GePtS2Te2 (space group P-3m1)
functional: rev-vdW-DF2
unit-cell volume (6 atoms): 131.4 Å³
volume per atom: 21.89 Å³